{"formula": "TiGe₂O₆", "sg": "C2/c, No. 15", "xc": "derived from AMSET without the carriers' screening of phonons (r2SCAN's bands fitted to HSE06's, with spin-orbit coupling), and from the phonons' Boltzmann equation (r2SCAN+U)", "peak figure of merit with holes at 900 K for the lattice scaled from 300 K": 0.143}